Cs4OsO4 (space group #12) by r2SCAN → cell volume 448.2 Å³, number of atoms in the cell 18
Ca5TaSb3O15 (space group P3m1) by MACE-MPA-0 (machine-learned potential) → cell volume (Z = 1) 316.1 Å³
Cr6GaP (space group #200) by PBEsol → cell volume (Z = 1) 89.45 Å³
CdSnO2 (space group #36) by rVV10 → cell volume (16 atoms) 253.8 Å³